Calculated properties

compound, space group, theory, result
Zr3FeSe6 (zirconium iron selenide), "R-3, No. 148", PET-OMat-S (machine-learned potential), "cell volume V (hexagonal axes, 30 atoms) 680.9 Å³"
o'-P2O5, Pnma, r2SCAN+rVV10, cell volume V (Z = 4) 317.0 Å³
MgCo4(TeO3)4Cl2, "C2/c, No. 15", r2SCAN+U+rVV10, cell volume V (92 atoms) 1366 Å³
Cs2KRhF6 (cesium potassium rhodium fluoride), "Fm-3m, No. 225", r2SCAN+rVV10, cell volume V (40 atoms) 725.2 Å³; volume per atom 18.13 Å³